Formula  Symmetry  Functional  Result
Cr4VTe8  P-3m1  r2SCAN+rVV10  Drude plasma energy ħΩ_p 1.93 eV; √⟨v_F²⟩ 3.58 ×10⁵ m/s; product of electrical resistivity ρ and carrier mean free path λ 51.3 ×10⁻¹⁶ Ω m²; minimum unscreened plasma frequency 1.86 eV; maximum Drude plasma frequency 1.97 eV; ρ × λ (best axis) 50.0 ×10⁻¹⁶ Ω m²
Sc$_6$Co$_7$Al$_{16}$  Fm$\bar{3}$m  r2SCAN meta-GGA  Drude plasma energy ħΩ_p 2.18 eV; √⟨v_F²⟩ 2.76 ×10⁵ m/s; product of electrical resistivity ρ and carrier mean free path λ 29.4 ×10⁻¹⁶ Ω m²